Calculated properties

Q: What does PBE give for hexagonal Rb5CuSe3 (P-62m, No. 189)?
A: The volume of the unit cell (9 atoms) is 372.6 Å³.

Task: estimate the mBEEF result for V4WC4N (R-3m).
Answer: unit cell volume (hexagonal axes, Z = 3) 273.5 Å³

Q: What does rev-vdW-DF2 give for SnPtS2Se2 (C2/m)?
A: The unit cell volume is 527.9 Å³ and the number of atoms in the cell is 24.

Q: What does PBEsol give for AgAl2Te3I (Cm)?
A: The unit cell volume (Z = 2) is 453.7 Å³.

Q: What does PBEsol give for Ir4Fe (R-3m) (remark: doubtful: two programs disagree under PBEsol)?
A: The unit-cell volume (hexagonal axes) is 203.8 Å³ and the number of formula units Z is 3.

Q: What does r²SCAN give for trigonal LiAlSi7As2 (P3m1, No. 156)?
A: The unit cell volume is 229.4 Å³ and the number of formula units Z is 1.

Q: What does PBE+D3(BJ) give for AlBN2 (P-6m2)?
A: The cell volume V (4 atoms) is 48.64 Å³.

Q: What does r2SCAN+D3(BJ) give for trigonal KGaAsH (P3m1, No. 156)?
A: The unit cell volume is 82.73 Å³ and the number of atoms in the cell is 4.

Q: What does LDA give for monoclinic Cd2PbHgSTe3 (Pm, No. 6)?
A: The cell volume V (8 atoms) is 268.2 Å³.

Q: What does r2SCAN+rVV10 give for monoclinic HAs2PO6 (P21/c, No. 14)?
A: The cell volume V is 536.0 Å³, the number of atoms in the cell is 40 and the volume per atom is 13.40 Å³.

Q: What does r²SCAN give for AgMnInSe3 (P1)?
A: The cell volume (Z = 1) is 162.2 Å³ and the volume per atom is 27.03 Å³.

Task: estimate the N12 result for BeOsPb (I4mm).
Answer: unit cell volume 93.42 Å³ and number of formula units Z 2

Task: estimate the PBE result for rhombohedral Nb4W2Co7 (R-3m, No. 166).
Answer: unit cell volume (hexagonal axes, 39 atoms) 524.2 Å³ and volume per atom 13.44 Å³

Q: What does r2SCAN+SOC give for tetragonal Hf2Pb (I4/mcm, No. 140)?
A: The cell volume is 274.4 Å³ and the number of formula units Z is 4.

Task: estimate the HSE06 result for tetragonal Rb2GeClBr5 (I4mm, No. 107).
Answer: conventional cell volume (18 atoms) 598.9 Å³

Task: estimate the r²SCAN result for monoclinic MgHg4SSe4 (Cm, No. 8).
Answer: cell volume (20 atoms) 565.2 Å³

Q: What does PET-OMat-S (machine-learned potential) give for Pt2AuAg3 (P-3m1)?
A: The cell volume V is 201.5 Å³ and the number of formula units Z is 2.

Q: What does MACE-MPA-0 (machine-learned potential) give for monoclinic W4FeNiB4 (C2/m, No. 12)?
A: The unit-cell volume is 208.6 Å³ and the number of atoms in the cell is 20.

Q: What does r²SCAN give for monoclinic Hf2Zr3N4 (C2/m, No. 12)?
A: The cell volume V is 237.8 Å³ and the number of atoms in the cell is 18.

Q: What does HSE06 give for tetragonal LaAlSiO (P4/nmm, No. 129)?
A: The unit cell volume (8 atoms) is 154.5 Å³.

Q: What does r²SCAN give for zinc-blende GaSb (F-43m, No. 216)?
A: The unit cell volume (8 atoms) is 230.7 Å³ and the volume per atom is 28.84 Å³.

Task: estimate the PBE result for hexagonal HfMo5N6 (P-6m2, No. 187).
Answer: conventional cell volume 125.8 Å³ and number of formula units Z 1

Q: What does PBE+U give for orthorhombic Ag2FeAlF7 (Imma, No. 74)?
A: The unit cell volume (44 atoms) is 595.8 Å³.

Q: What does r2SCAN+D3(BJ) give for cubic Ca2AuP (Fm-3m, No. 225)?
A: The unit-cell volume is 354.4 Å³, the number of atoms in the cell is 16 and the volume per atom is 22.15 Å³.

Task: estimate the SCAN result for CaC2-type LuC2.
Answer: volume of the conventional unit cell 75.60 Å³, number of formula units Z 2 and volume per atom 12.60 Å³

Task: estimate the PBE result for tetragonal BaFe2As2 (I4/mmm, No. 139).
Answer: conventional cell volume 201.7 Å³, number of formula units Z 2 and volume per atom 20.17 Å³

Task: estimate the PBEsol result for orthorhombic Ti3Zn2Ga (Cmmm, No. 65).
Answer: unit cell volume 178.9 Å³ and number of atoms in the cell 12

Task: estimate the PBE result for monoclinic Hf6TaC7 (C2/m, No. 12).
Answer: unit cell volume 345.0 Å³ and number of atoms in the cell 28

Q: What does r2SCAN+rVV10 give for Rb3PbNp3Se8 (R-3m)?
A: The unit cell volume (hexagonal axes, 45 atoms) is 1489 Å³.

Task: estimate the r²SCAN result for monoclinic SrH2PbO2Br2 (Cm, No. 8).
Answer: unit-cell volume (Z = 2) 312.8 Å³

Task: estimate the r2SCAN+D4 result for orthorhombic In2GaAl2As5 (Imm2, No. 44).
Answer: cell volume 493.8 Å³, number of atoms in the cell 20 and volume per atom 24.69 Å³

Q: What does r²SCAN give for monoclinic NiP4 (C2/c, No. 15)?
A: The volume of the conventional unit cell is 308.2 Å³ and the number of formula units Z is 4.